DFT results

[r2SCAN meta-GGA] NiBi2 intermetallic (C2/m): volume of the conventional unit cell = 289.4 Å³, number of formula units Z = 4